Compound & Space group & Case & Theory & Mean width of the phonons, as a share of their frequency, at 300 K by the Boltzmann equation in r2SCAN+U [%] & Share of the lattice thermal conductivity that is tunnelling between modes at 300 K by the Boltzmann equation in r2SCAN+U [%] \\
\hline
V$_{3}$(BO$_{3}$)$_{2}$ & Pnnm, orthorhombic & temperature: 300 & Boltzmann equation in r2SCAN+U & 0.81 & 1.49 \\